1. tetragonal ZnIrCa<sub>2</sub>C (P4/mmm): PET-OMat-S (machine-learned potential) cell volume 100.9 Å³, number of atoms in the cell 5
2. cubic Ru<sub>3</sub>ReNb<sub>4</sub> (Im-3m): DFT (r2SCAN) cell volume (Z = 2) 253.9 Å³
3. hexagonal Zr<sub>3</sub>La (P-6m2): hybrid DFT (HSE06) cell volume 104.5 Å³, number of atoms in the cell 4
4. trigonal Mg<sub>2</sub>BeS<sub>2</sub>Se (P3m1): DFT (PBE) cell volume (6 atoms) 127.6 Å³